Crystal; Symmetry; Case; Theory; Remark; Result
CaSF; C2/m; -; DFT (LDA); -; calculated lowest direct band-gap energy E_dir 1.785 eV
monoclinic hafnium dioxide; -; hafnium-site silicon complexed with oxygen-site nitrogen; PBE0; some electrons of N_O–Si_Hf(-2) may be the host's own; (-/2-) charge transition level above the VBM 5.83 eV
CaPd2F6; C2/c; electrons; r2SCAN + spin-orbit coupling; The undoped crystal's own electrons and holes change the coefficient by 10 μV/K or more up to 10¹⁸ per cm³ at 600 K and up to 10¹⁹ at 900 K, and the second set's often at heavier doping and lower temperature too. Those values, of which some even have their sign reversed, hang on the gap, and on giving electrons and holes the same relaxation time. r2SCAN usually makes a gap too narrow. HSE06 gives these bands a gap of 2.71 eV; "thermoelectric power (TEP) at 900 K with doping of 1e+18 per cubic centimetre 11 μV/K; thermoelectric power (TEP) at 900 K with doping of 1e+19 per cubic centimetre -494 μV/K; thermoelectric power (TEP) at 900 K with doping of 1e+20 per cubic centimetre -414 μV/K; thermoelectric power (TEP) at 900 K with doping of 1e+21 per cubic centimetre -218 μV/K"
Ba4Re2O12B; Cm; -; DFT (r2SCAN); -; E_f -2.61 eV/atom